A vacancy on the Al sublattice in SrAl$_4$O$_7$ [No. 15] (Wyckoff position 8f (0.12, 0.44, 0.77)) was studied in r²SCAN with HSE06 band edges, where its unpaired-spin count for q = +2 equals 1, its unpaired-spin count for q = +1 equals 0.00, its unpaired-spin count for q = 0 equals 1, its unpaired-spin count for q = -1 equals 2, its unpaired-spin count for q = -2 equals 1 and its unpaired-spin count for q = -3 equals 0.00. A Si interstitial in TiSiO$_4$ [No. 216] was studied in r²SCAN with HSE06 band edges (remark: further charges may be stable), where its unpaired-spin count for q = +2 equals 0.00, its unpaired-spin count for q = +1 equals 1 and its unpaired-spin count for q = 0 equals 0.00. Within r²SCAN+rVV10 with HSE06 band edges, Li on Mg's site in Mg2Cd2TeSe3 [C2] (remark: further charges may be stable) is found to have an unpaired-spin count for q = 0 of 1 and an unpaired-spin count for q = -1 of 0.00. Within r²SCAN+rVV10 with HSE06 band edges, O incorporated on the I sublattice in Nb$_3$TeI$_7$ [No. 156] (crystallographic site 3d, (x, y, z) = (0.83, 0.17, 0.74)) is found to have an unpaired-spin count for q = +1 of 0.00, an unpaired-spin count for q = 0 of 1 and an unpaired-spin count for q = -1 of 0.00. Within r²SCAN+rVV10 with HSE06 band edges, O incorporated on the Se sublattice in RbBSe$_3$ [No. 14] (Wyckoff position 4e at (0.04, 0.69, 0.86)) (remark: further charges may be stable) is found to have an unpaired-spin count for q = +1 of 1 and an unpaired-spin count for q = 0 of 0.00. An In antisite on the vanadium site in wolframite-type InVO$_4$ [No. 13] was studied in r²SCAN with HSE06 band edges (remark: further charges may be stable), where its unpaired-spin count for q = -1 equals 1 and its unpaired-spin count for q = -2 equals 0.00. H in an interstitial position in zinc-blende BP [No. 216] was studied in r²SCAN with HSE06 band edges, where its unpaired-spin count for q = +1 equals 0.00, its unpaired-spin count for q = 0 equals 1 and its unpaired-spin count for q = -1 equals 0.00. O incorporated on the As sublattice in PtSi$_3$As$_2$ [No. 1] (at (0.94, 0.56, 0.59), Wyckoff 1a) was studied in r²SCAN with HSE06 band edges, where its unpaired-spin count for q = +1 equals 0.00, its unpaired-spin count for q = 0 equals 1 and its unpaired-spin count for q = -1 equals 0.00. Within r²SCAN with HSE06 band edges, Te on As's site in MgAs2 [I4122] is found to have an unpaired-spin count for q = +1 of 0.00 and an unpaired-spin count for q = 0 of 1. Within r²SCAN+rVV10 with HSE06 band edges, C on As's site in Ba2MgAs2 [Cmc21] (site 4a at 0 0.17 0.71) is found to have an unpaired-spin count for q = +1 of 2, an unpaired-spin count for q = 0 of 1 and an unpaired-spin count for q = -1 of 0.00. A vacancy on the Ca sublattice in BaCa$_2$MgSi$_2$O$_8$ [No. 147] was studied in r²SCAN with HSE06 band edges, where its unpaired-spin count for q = +2 equals 2, its unpaired-spin count for q = 0 equals 0.00, its unpaired-spin count for q = -1 equals 1 and its unpaired-spin count for q = -2 equals 0.00. Cu on Hg's site in Cu2HgO4 [I41/a] was studied in r²SCAN with HSE06 band edges, where its unpaired-spin count for q = 0 equals 1 and its unpaired-spin count for q = -1 equals 0.00.